Calculated properties

* La3AuGeS7 (space group P63): r2SCAN number of 5d electrons per lanthanum atom in filled states 1.7, number of 4f electrons per lanthanum atom in filled states 0.2, La 4f-band center vs. VBM (occupied states) -1.45 eV, number of 5d electrons per gold atom in filled states 9.6, Au 5d-band center vs. VBM (occupied states) -3.42 eV, number of 4s electrons per germanium atom in filled states 1.2
* rhombohedral Y₆SeO₁₂ (space group R3̄), nitrogen dopant on an oxygen site (NO), 18f site, fractional coordinates 0.04, 0.18, 0.89: r²SCAN with HSE06 band edges unpaired electron number in the q = +1 state 2, unpaired electron number in the q = 0 state 1, unpaired electron number in the q = -1 state 0.00
* VMn11Ga2Al2 (space group R-3m): r2SCAN saturation magnetization 0.81 T, Fermi-level spin polarization -3 %
* hexagonal Ag₄NiCa (space group P6̄m2): r2SCAN density of states N(E) averaged over approximately EF ± 0.2 eV 0.380 states/eV per atom, direction-averaged Drude plasma frequency 5.076 eV, free-carrier plasma energy in the ab plane 4.838 eV, intraband plasma energy for polarisation parallel to the c axis 5.520 eV, direction-averaged ρλ 14.10 10⁻¹⁶ Ω m², basal-plane resistivity scaling figure of merit (ρ0λ) 15.56 10⁻¹⁶ Ω m²
* orthorhombic Al₂GaRhSc₃Ge₂ (space group Amm2): r2SCAN electron-phonon resistivity at 300 K 44.0 μΩ·cm
* tetragonal AgSrSCl (space group P4/nmm), +2.4% [001] uniaxial strain: r2SCAN lowest ω_opt(Γ) (< 0 if imaginary) 37.47 cm⁻¹, mean clamped-ion dielectric constant 5.046, direction-averaged n(0) 2.246
* tetragonal Bi₂Sc₂BaO (space group P4/mmm), (001)-oriented surface: r²SCAN+rVV10 work function 1.95 eV
* tetragonal Pd₄As (space group P4̄2₁c): r2SCAN density of states at the Fermi energy 0.51 per eV per atom
* CdZnGe2As4 (space group I-4): r2SCAN modulus of rigidity (G) 37 GPa, Young's modulus 93 GPa
* orthorhombic ordered HfCuSn₀.₅Si₀.₅As₀.₂₅P₀.₇₅ (space group Fmm2): r2SCAN atomic volume 16.3 Å³/atom
* ZnMoN2 (space group P63/mmc): r²SCANh calculated band gap Eg 1.29 eV
* monoclinic ordered Sr₀.₅Ca₀.₅AlSiO₄F (space group C2), -0.75% (010) biaxial strain: PET-OMAD-S (machine-learned potential) atomic volume 11.0 Å³/atom